Mn3Fe2F12 (space group P622) | r2SCAN+U | unit cell volume 308.7 Å³ | number of atoms in the cell 17